First-principles data

At the r2SCAN meta-GGA level, LiIrS2 [P-3m1, #164] shows an atomic volume of 15.9 Å3/atom.

At the r2SCAN meta-GGA level, U2Rh2Sn [P4/mbm, #127] shows an atomic volume of 21.1 Å3/atom.

At the r2SCAN+rVV10 level, Tl5Se2Cl [P4/ncc, #130] shows an atomic volume of 29.3 Å3/atom.

At the MACE-MPA-0 (machine-learned potential) level, Al3NO7 [R3m, #160] shows an atomic volume of 10.7 Å3/atom.